{"formula": "monoclinic AgCuCr2O4", "sg": "No. 12", "xc": "PBEsol", "d_min(O–first shell) [Å]": 1.889, "longest O–X distance (X = first-shell neighbor) [Å]": 2.032}